Simulation summary

DFT-HSE06 gives Cu2SnSeS2 (Cmc2_1, No. 36) a total spin moment of 0.00 μB/formula unit.
DFT-r2SCAN gives KY2Pt6 (P-3m1) a total magnetization per formula unit of 0.00 μ_B.
DFT-HSE06 gives Lu2O2(SeO3) (Cc) a total magnetic moment of 0.00 μB per formula unit.
r2SCAN+U predicts that SrCaCrNbO6 (Pc, No. 7) has a magnetic moment per formula unit of 0.00 μB.
DFT-r2SCAN predicts that HfMnAl5 (P4/mmm, No. 123) has a magnetic moment of 0.00 μB per formula unit.
rMS-RPBEl gives V3Hg (Pm-3n, No. 223) (remark: another spin order may be lower) a total magnetization per formula unit of 2.25 μ_B.
DFT-r2SCAN gives BaZnF4 (I4_1/a, No. 88) a net moment of 0.00 μB/formula unit.
DFT-PBEsol predicts that Ti2Ga2C (P6_3/mmc, No. 194) has a magnetic moment of 0.00 μB per formula unit.
DFT-r2SCAN predicts that Ba4Ir2Ga3 (C2/m, No. 12) has a total spin moment of 0.60 μB/formula unit.
DFT-r2SCAN gives Zn3PtS4 (Pm-3m, No. 221) a total magnetic moment of 0.00 μB/formula unit.
DFT-r2SCAN gives Ni6Ag3Cd2In13 (P-3m1, No. 164) a net magnetic moment of 0.00 μB/formula unit.
DFT-r2SCAN gives Nb5Rh5GaGe4 (I-4, No. 82) a total magnetic moment per formula unit of 0.00 μB.
DFT-r2SCAN gives Mn2FeN2 (I4/mmm, No. 139) a total magnetization per formula unit of 0.00 μ_B.
DFT-r2SCAN predicts that BaSr (Fd-3m, No. 227) has a magnetic moment of 0.00 μB/formula unit.
DFT-PBEsol predicts that La2Te (Pnma, No. 62) has a net magnetic moment of 0.00 μB per formula unit.
DFT-PBE gives Sc3Mg (P6_3/mmc, No. 194) a magnetic moment of 0.83 μB/formula unit.
DFT-r2SCAN gives Co6Fe3Ge3O16 (C2, No. 5) a net magnetic moment of 22.00 μB per formula unit.
SCAN+rVV10 predicts that CrMo2Co5 (Cmmm, No. 65) (remark: doubtful; another spin order may be lower) has a net magnetic moment of 2.08 μB per formula unit.
DFT-r2SCAN gives AgCrTiS4 (Cm, No. 8) a total moment μ_tot of 0.00 μB per formula unit.
WC predicts that CrIr3 (Pm-3m, No. 221) has a net magnetic moment of 1.13 μB per formula unit.
DFT-PBEsol predicts that LiMg6Ga3 (P6_3mc, No. 186) has a net magnetic moment of 0.00 μB per formula unit.
DFT-HSE06 gives K2NiF4-type K2ZnF4 a magnetic moment of 0.00 μB per formula unit.
MGGAC gives SrFe2O6 (P-31m, No. 162) (remark: other calculations of this phase find no net moment) a magnetic moment of 6.00 μB/formula unit.
DFT-r2SCAN predicts that CrIn12 (Im-3) (remark: not the ground state) has a total magnetic moment of 4.00 μB/formula unit.
DFT-HSE06 gives La3AcAl4O12 (R-3c, No. 167) a magnetic moment of 0.00 μB/formula unit.
DFT (LDA) predicts that Mn2CoNi (Pmmm, No. 47) (remark: not the ground state) has a total moment μ_tot of 0.00 μB per formula unit.
DFT-HSE06 gives AgInTe2 (I-42d) a total moment μ_tot of 0.00 μB per formula unit.
DFT-PBEsol predicts that NaLaReH7 (P-42_1m, No. 113) has a net moment of 0.00 μB/formula unit.
PBE0 predicts that Zn(IO3)2 (P2_1, No. 4) has a magnetic moment of 0.00 μB per formula unit.
DFT-PBE predicts that Ca2PtSi (Amm2, No. 38) has a magnetic moment per formula unit of 0.00 μB.
DFT-r2SCAN gives VFe2Pt8 (C2/m, No. 12) a magnetic moment per formula unit of 6.62 μB.
r2SCAN+rVV10 gives Ti4Ta7C7F2 (P3m1, No. 156) a net moment per formula unit of 0.00 μB.